DFT results

Crystal & Space group & Theory & Electronic permittivity & Lowest optical vibration at Γ [cm⁻¹] & Highest vibration at Γ, with the longitudinal shift [cm⁻¹] \\
\hline
KReO4 & #12 & DFT (r2SCAN) & 2.61 & 35 & 1009 \\